{"formula": "Mg3MnSe4", "sg": "P-43m", "xc": "r2SCAN+rVV10", "magnetic moment [μB per formula unit]": 0.00}
{"formula": "Ni2Cu4Al", "sg": "R3m", "xc": "DFT (r2SCAN)", "net magnetisation [μB per formula unit]": 0.45}
{"formula": "Y5Al2Bi", "sg": "I4/mcm", "xc": "r2SCAN+rVV10", "net moment [μB/formula unit]": 0.00}
{"formula": "Rb2NiBi2", "sg": "Cmcm", "xc": "mBEEF", "magnetic moment [μB per formula unit]": 0.06}
{"formula": "NbFeRhGa", "sg": "F-43m", "xc": "DFT (r2SCAN)", "magnetic moment [μB/formula unit]": 0.00}
{"formula": "LiSr2GeN2", "sg": "P21/m", "xc": "r2SCAN+rVV10", "net magnetisation [μB per formula unit]": 0.00}
{"formula": "CaMg5MnO8", "sg": "Immm", "xc": "hybrid DFT (HSE06)", "net magnetisation [μB per formula unit]": 0.00}
{"formula": "Ag2Ni3", "sg": "R-3m", "xc": "DFT-PBEsol", "remark": "doubtful; another spin order may be lower", "net magnetic moment [μB/formula unit]": 1.62}
{"formula": "NaLiTe2O6", "sg": "R3", "xc": "DFT (r2SCAN)", "magnetic moment [μB per formula unit]": 0.00}
{"formula": "LiTl2AgTe2", "sg": "P-4m2", "xc": "r2SCAN+rVV10", "magnetic moment [μB per formula unit]": 0.00}
{"formula": "1T-Sc2CCl2", "xc": "DFT (r2SCAN)", "net magnetic moment [μB/formula unit]": 0.00}
{"formula": "ThCoSi", "sg": "Cmcm", "xc": "DFT-PBE", "net moment [μB/formula unit]": 0.00}
{"formula": "YTaC2", "sg": "R-3m", "xc": "DFT (r2SCAN)", "net moment per formula unit [μB]": 0.00}
{"formula": "Bi5Fe2O12", "sg": "C2/m", "xc": "DFT (r2SCAN)", "magnetic moment [μB/formula unit]": 0.00}
{"formula": "OsSi22O44(PO4)", "sg": "C2", "xc": "DFT (r2SCAN)", "remark": "the magnetic order is undecided", "magnetic moment [μB/formula unit]": 3.00}
{"formula": "FeCu2Zn", "sg": "P4/mmm", "xc": "HSE12s", "remark": "doubtful: the run may have ended in a false, metastable or unconverged electronic or spin state", "total magnetic moment [μB/formula unit]": 0.00}
{"formula": "Sr2YNbO6", "sg": "Fm-3m", "xc": "DFT (r2SCAN)", "total magnetic moment [μB per formula unit]": 0.00}
{"formula": "MoTc2Si", "sg": "P42/mmc", "xc": "DFT (r2SCAN)", "net moment per formula unit [μB]": 0.00}
{"formula": "EuAgTeF", "sg": "P4/nmm", "xc": "PBEsol+SOC", "remark": "another spin order may be lower", "total spin moment [μB/formula unit]": 6.95}
{"formula": "LiSnF3", "sg": "R3m", "xc": "r2SCAN+rVV10", "net moment [μB/formula unit]": 0.00}
{"formula": "K2CuAlF6", "sg": "Fm-3m", "xc": "r2SCAN+rVV10", "total magnetic moment [μB/formula unit]": 0.00}
{"formula": "LaGdCuTiO6", "sg": "P2_1/m", "xc": "r2SCAN+U", "magnetic moment [μB/formula unit]": 0.00}
{"formula": "NaCrN2", "sg": "I-42d", "xc": "DFT (r2SCAN)", "magnetic moment [μB per formula unit]": 1.0}
{"formula": "FeGe(OH)6", "sg": "P1", "xc": "BLYP", "magnetic moment per formula unit [μB]": 4.00}